Simulation summary

We ran DFT (r2SCAN) on Ag2Zn4Ga5 (space group C2/m) and found that its distance to the convex hull is 104 meV atom⁻¹, its E_coh is 2.27 eV per atom, its DOS at E_F is 0.27 per eV per atom, its γ_bare is 7.0 mJ/(mol K²) and its density is 7.36 g/cm³.

When Y₂Zn₂Se (space group R3̄m) is calculated with DFT (r2SCAN), the distance to the convex hull is 16 meV atom⁻¹, the E_coh is 3.81 eV per atom, the DOS at E_F is 0.76 per eV per atom, the γ_bare is 8.90 mJ/(mol K²) and the density is 5.82 g/cm³.